DFT (PBEsol) gives VPd₃ (space group P6₃/mmc, No. 194) (remark: other calculations of this phase find no net moment) a net magnetic moment of 1.04 μB/formula unit. r2SCAN meta-GGA gives La2PdGe6 (space group Cmce) a magnetic moment of 0.00 μB per formula unit. r2SCAN meta-GGA predicts that OsSbP (space group Pmn2₁, No. 31) has a net moment of 0.00 μB per formula unit. r2SCAN meta-GGA predicts that KAg₂F₆ (space group P4/m, No. 83) has a net moment of 0.02 μB per formula unit. r2SCAN meta-GGA gives AlGe (space group Pbca, No. 61) a total spin moment of 0.00 μB/formula unit. DFT (PBEsol) gives Fe₃Ir₄Cu (space group P4/mmm, No. 123) (remark: not the ground state) a magnetic moment of 5.49 μB per formula unit. HSE06 hybrid DFT gives La₃MoO₆ (space group R3̄, No. 148) (remark: not the ground state) a net moment of 3.0 μB/formula unit. r²SCAN+rVV10 predicts that alpha-scandium oxyhydroxide (space group Pnma, No. 62) has a magnetic moment of 0.00 μB per formula unit. DFT (PBEsol) gives Sc₅Sb₃ (space group P4/nmm, No. 129) (remark: the magnetic order is undecided) a magnetic moment per formula unit of 0.54 μB. r2SCAN meta-GGA predicts that MnFe₂Pt₂Co (space group P4/mmm, No. 123) (remark: another spin order may be lower) has a net moment of 12.89 μB/formula unit. r2SCAN meta-GGA gives RbSc₂₁Se₃₀ (space group C2/m, No. 12) a magnetic moment per formula unit of 0.00 μB. DFT-LDA gives AlVO2Se2 (space group P-6m2) a net magnetic moment of 0.38 μB/formula unit. r2SCAN meta-GGA predicts that NaGaH₃ (space group C2/m, No. 12) has a magnetic moment of 0.00 μB/formula unit. r2SCAN meta-GGA gives GdNiZn (space group P6̄2m, No. 189) (remark: the magnetic order is undecided) a total spin moment of 0.00 μB/formula unit. r2SCAN meta-GGA predicts that perovskite CaNbO₃ has a net magnetic moment of 0.00 μB/formula unit. r²SCAN+rVV10 gives HgIn₄Te₂Se (space group P2/m, No. 10) a net moment per formula unit of 0.00 μB. LAK gives Ru4Co3Ni (space group P4/mmm) (remark: another spin order may be lower) a magnetic moment of 14.34 μB per formula unit. DFT-LDA predicts that VPtS₃Te (space group P3m1, No. 156) (remark: another spin order may be lower) has a total spin moment of 1.11 μB/formula unit. r2SCAN meta-GGA predicts that LaCu₅P₃ (space group Cmcm, No. 63) has a net magnetic moment of 0.00 μB per formula unit. GAM gives Fe6CoNi (space group P4/mmm) (remark: another spin order may be lower) a total spin moment of 18.96 μB/formula unit. DFT (PBEsol) gives Ta₂MnOs (space group P4/mmm, No. 123) a net magnetic moment of 0.19 μB/formula unit. r²SCAN+rVV10 predicts that MgBe2Se3 (space group Cc) has a net magnetic moment per formula unit of 0.00 μB. HISS gives TiNiIrSn (space group I-4m2) (remark: another spin order may be lower) a magnetic moment of 1.0 μB per formula unit. r2SCAN meta-GGA gives CoLi7 (space group Fm-3m) (remark: not the ground state) a net moment of 1.66 μB/formula unit. r2SCAN meta-GGA gives BaOs2O6 (space group P4/mmm) a net moment of 0.00 μB per formula unit. r2SCAN meta-GGA gives Tb₆AuTe₅ (space group C2/m, No. 12) (remark: 4f moments left out) a net magnetic moment per formula unit of 0.00 μB. DFT (PBE) gives YRhBi (space group F4̄3m, No. 216) a magnetic moment of 0.00 μB per formula unit. r²SCAN+U predicts that HfV₂F₈ (space group C2/m, No. 12) has a net magnetic moment of 0.00 μB per formula unit. r2SCAN meta-GGA gives CsFe₂As₂ (space group I4/mmm, No. 139) a net moment of 0.00 μB/formula unit. r²SCAN+U gives Ba₂WF₈ (space group C2/m, No. 12) a magnetic moment per formula unit of 2.00 μB. M05-2X predicts that PbNiC₂O₆ (space group R3̄m, No. 166) (remark: another spin order may be lower) has a net magnetic moment per formula unit of 2.0 μB. r2SCAN meta-GGA predicts that corundum-type gallium(III) oxide has a magnetic moment of 0.00 μB/formula unit.